Simulation summary

| formula | symmetry | theory | result |
|---|---|---|---|
| NaCl-type gallium telluride | - | SCAN | volume of the unit cell (8 atoms) 197.6 Å³ |
| TlICl4 | Fddd | r²SCAN+rVV10 | cell volume (Z = 8) 1516 Å³; volume per atom 31.58 Å³ |
| MnFe8 | I4/mmm | MACE-MPA-0 (machine-learned potential) | volume of the unit cell (Z = 2) 210.9 Å³; volume per atom 11.72 Å³ |
| stannite Cu2HgGeTe4 | I-42m | PET-OMAD-S (machine-learned potential) | unit cell volume 450.9 Å³; number of atoms in the cell 16 |
| rhombohedral double perovskite Ba2BiSbO6 | - | MACE-MPA-0 (machine-learned potential) | volume of the conventional unit cell (hexagonal axes, Z = 3) 489.5 Å³ |
| AgAuScInO4 | R3m | r²SCAN+rVV10 | unit cell volume (hexagonal axes, Z = 3) 338.4 Å³ |
| Ti3Au3Zn3Al2Ga | P-1 | PET-OMat-S (machine-learned potential) | unit-cell volume 383.6 Å³; number of formula units Z 2 |
| HfZr2N3 | P-3m1 | PET-OMat-S (machine-learned potential) | unit cell volume 71.89 Å³; number of atoms in the cell 6 |
| Zr4Pd5In | P4/mmm | r2SCAN meta-GGA | unit cell volume 185.1 Å³; number of atoms in the cell 10 |
| VRu3Ge2 | P4/mmm | r2SCAN meta-GGA | conventional cell volume (Z = 1) 81.22 Å³ |
| Cs2SrZnI2Br4 | I4/mmm | DFT (PBEsol) | volume of the unit cell (Z = 2) 738.8 Å³; volume per atom 36.94 Å³ |
| SrCaPt2Sn4 | Amm2 | r2SCAN meta-GGA | volume of the unit cell 386.1 Å³; number of formula units Z 2 |
| beryllium metaphosphate | C2/c | r²SCAN+rVV10 | cell volume 1675 Å³; number of formula units Z 12 |
| W3TiC4 | Amm2 | DFT (PBEsol) | unit cell volume 164.9 Å³; number of formula units Z 2; volume per atom 10.31 Å³ |
| MgPtAu6 | I4/mmm | r2SCAN meta-GGA | unit cell volume 273.4 Å³; number of atoms in the cell 16; volume per atom 17.09 Å³ |
| Cu3SbSe3 | Pnma | DFT (PBE) | volume of the conventional unit cell (Z = 4) 597.8 Å³ |
| Ca3Cu2Hg2P4 | P-3m1 | DFT (PBEsol) | unit cell volume 216.9 Å³; number of formula units Z 1 |
| GaB2N2Sb | P3m1 | DFT-LDA | cell volume (Z = 1) 68.78 Å³; volume per atom 11.46 Å³ |
| CoPtPdCu | F-43m | MACE-MPA-0 (machine-learned potential) | volume of the unit cell 220.2 Å³; number of formula units Z 4 |
| Ti2RhAl3 | P3m1 | AM05 | cell volume 93.68 Å³; number of atoms in the cell 6 |
| NaCa2Pd2 | Immm | r2SCAN meta-GGA | unit cell volume 235.4 Å³; number of atoms in the cell 10; volume per atom 23.54 Å³ |
| calcium ferrate(IV) | Imma | r2SCAN meta-GGA | unit cell volume (Z = 4) 211.0 Å³; volume per atom 10.55 Å³ |
| Ra2HgSb2 | Ibam | r²SCAN+rVV10 | volume of the conventional unit cell 805.0 Å³; number of formula units Z 4 |
| LiCuO2 | P63mc | r2SCAN meta-GGA | cell volume 69.12 Å³; number of formula units Z 2 |
| Mo3Ge2 | P4/mbm | r2SCAN meta-GGA | unit cell volume 152.4 Å³; number of atoms in the cell 10 |
| BaSr2Au3Zn6Ga3 | Fmm2 | MACE-MPA-0 (machine-learned potential) | unit cell volume (60 atoms) 1327 Å³ |
| 3R-LaCuO2 | - | r2SCAN meta-GGA | cell volume (hexagonal axes) 217.0 Å³; number of atoms in the cell 12 |
| Ta3NbS10 | Pmm2 | r2SCAN meta-GGA | unit cell volume 316.5 Å³; number of formula units Z 1 |
| RbIrF8 | C2 | r2SCAN meta-GGA | conventional cell volume (20 atoms) 313.4 Å³; volume per atom 15.67 Å³ |
| NiAu7 | Fm-3m | EAM (force field) | unit-cell volume 522.2 Å³; number of formula units Z 4; volume per atom 16.32 Å³ |
| LiRhH | P4/mmm | r2SCAN meta-GGA | unit cell volume 27.63 Å³; number of formula units Z 1 |
| TaWNbC3 | P3m1 | r2SCAN meta-GGA | unit cell volume (6 atoms) 65.53 Å³ |